C6H4N6O8Pb3 (C2/c) was studied in r²SCAN+rVV10 shifted to the HSE06 gap, where its n (E ∥ b, λ = 589 nm) equals 1.84, its index of refraction at 589 nm for light polarized perpendicular to the ab-plane equals 2.09 and its refractive index along the a axis at 589 nm equals 2.12.
The Sr_i defect in SrAl2S4 (Fddd) was studied in hybrid DFT (HSE06) (remark: further charges may be stable), where its (+2/+1) double donor level above the valence band equals 3.63 eV and its (+2/+1) double donor level below the conduction band equals 1.18 eV.
TaNbBeB (Amm2) was studied in DFT (r2SCAN), where its N(E_F) with SOC equals 0.37 per eV per atom and its spin-orbit-corrected cohesive energy E_coh equals 6.57 eV atom⁻¹.
Within hybrid DFT (HSE06), Pt3Co (Pm-3m) is found to have a calculated electronic band gap of 0.00 eV.
YTlSe2 (P63/mmc) was studied in DFT (PBEsol), where its static relative permittivity equals 21.9.
CaZrTi2O7 (C2/c) was studied in DFT (r2SCAN), where its E_hull equals 7 meV/atom, its E_coh per atom equals 6.86 eV atom⁻¹ and its density equals 4.43 g/cm^3.
Within hybrid DFT (HSE06), FeNi4Pt (Cmmm) is found to have a calculated electronic band gap of 0.00 eV.
Within DFT (r2SCAN), RhPS (Pca2_1) is found to have a second-order elastic constant C44 of 90.6 GPa, a second-order elastic constant C55 of 91.1 GPa and a second-order elastic constant C66 of 92.2 GPa.
Cu2InGaSe4 (I-4) was studied in DFT (r2SCAN), where its rms displacement of Cu along c at 298 K equals 0.130 angstrom, its rms displacement of Cu perpendicular to c at 298 K equals 0.134 angstrom, its rms displacement of In along c at 298 K equals 0.106 angstrom, its rms displacement of In perpendicular to c at 298 K equals 0.109 angstrom, its rms displacement of Ga along c at 298 K equals 0.100 angstrom and its rms displacement of Ga perpendicular to c at 298 K equals 0.103 angstrom.
Within r²SCAN+rVV10, FrNa4I5 (C2/m) is found to have a Na–I nearest-neighbor distance of 3.11 angstrom and a Fr–I nearest-neighbor distance of 3.79 angstrom.
Within DFT (LDA), Cd3BeSeTe3 (P3m1) is found to have an average electron effective mass of 0.08 mₑ.
The Er_Ba defect in BaGa(BO3)F2 (P6_3/m) was studied in r²SCAN with HSE06 band edges (remark: 4f levels left out), where its (+1/0) donor level above the valence band equals 5.55 eV and its donor ionization energy (+1/0) equals 1.67 eV.